At the DFT-r2SCAN level, tetragonal Al<sub>2</sub>CuHf in P4/mmm shows a density of states within about 0.2 eV of the Fermi level of 0.336 states/eV per atom, a mean Fermi velocity of 6.578 10⁵ m/s, a Drude plasma energy (mean over directions) of 5.203 eV, a Drude plasma energy (in the basal plane) of 4.988 eV, a Drude plasma energy (along c) of 5.609 eV and a resistivity times mean free path, ρλ (mean over directions) of 13.84 10⁻¹⁶ Ω m².

At the DFT-HSE06 level, tetragonal CdPb<sub>4</sub>S<sub>3</sub>Se<sub>2</sub> in I4/mmm (ε = +2.4% along [001], all other strain components zero) shows a calculated smallest direct gap of 1.146 eV, an energy relative to the unstrained cell of 2.856 meV/atom and a uniaxial stress, positive in tension of 1.276 GPa.

According to DFT-r2SCAN, monoclinic NaH<sub>3</sub>Se<sub>2</sub>O<sub>6</sub> in P2<sub>1</sub>/c has a mean Bader basin volume (Na) of 8.5 Å³, a mean Bader basin volume (H) of 1.3 Å³, a mean Bader basin volume (Se) of 15.3 Å³ and a mean Bader basin volume (O) of 16.7 Å³.

According to DFT-r2SCAN, monoclinic Mn<sub>2</sub>NiSr<sub>8</sub>N<sub>8</sub> in C2/m has a shear modulus of 34.9 GPa, a Young's modulus of 88.9 GPa, a Poisson ratio of 0.27, a density of 4.57 g/cm³, a hydrostatic bulk modulus of 63.2 GPa and a universal anisotropy index of 0.48.

According to r2SCAN+rVV10, orthorhombic Bi<sub>2</sub>PtKCs in Pmma has an electron density of states mass of 0.74 m_e, an effective density of conduction states at 300 K of 1.6e+19 per cm³, a distance to the next conduction band of 0.20 eV, a hole mass of 0.22 m_e, a hole density of states mass of 0.62 m_e and an effective density of valence states at 300 K of 1.2e+19 per cm³.

According to r2SCAN+U, orthorhombic RuFeBa<sub>4</sub>O<sub>8</sub> in Cmmm has a magnetic moment of 0.00 μB per atom.

At the DFT-r2SCAN level, orthorhombic MoC in Cmcm (at p = 4 GPa) shows a calculated band gap of 0.00 eV. Experimentally, MoC (phase not stated) at ambient pressure has a band gap of 0 eV (a metal, no gap).

According to DFT-r2SCAN, a neutral Bi-on-La antisite defect (BiLa) (next to 2 Bi, 8 La and 2 Sn) in tetragonal BiSnLa<sub>6</sub> in P4/mmm (32-atom supercell, referenced to the pure elements) has a formation energy of -1.10 eV.